Simulation summary

Pb$_{2}$CrO$_{5}$ (space group C2/m, no. 12) / r2SCAN / bulk modulus: 41 GPa
CoRuF$_{6}$ (space group P1, no. 1) / r2SCAN+U / bulk modulus: 67 GPa
BaMn$_{4}$F$_{12}$ (space group P4/mmm, no. 123) / r2SCAN / bulk modulus: 88 GPa
La2Si2O7 (space group P21/c) / r2SCAN / bulk modulus: 117 GPa
VP$_{2}$O$_{6}$ (space group C2/c, no. 15) / r2SCAN+U / bulk modulus: 89 GPa
scheelite-type NaBiW$_{2}$O$_{8}$ (space group I$\bar{4}$, no. 82) / r2SCAN+rVV10 / bulk modulus: 84 GPa
V2CAs (space group P63/mmc) / r2SCAN / bulk modulus: 216 GPa
HfSnSe3 (space group Pnma) / r2SCAN+rVV10 / bulk modulus: 29 GPa
YCoGa$_{3}$ (space group Pm$\bar{3}$m, no. 221) / r2SCAN / bulk modulus: 97 GPa
α-Hf$_{2}$O(PO$_{4}$)$_{2}$ (space group C2/m, no. 12) / r2SCAN / bulk modulus: 92 GPa
La$_{8}$Ag$_{2}$Al (space group C2/m, no. 12) / r2SCAN / bulk modulus: 38 GPa
Ir3CuZn4 (space group I4/mmm) / PET-OMat-S (machine-learned potential) / bulk modulus: 180 GPa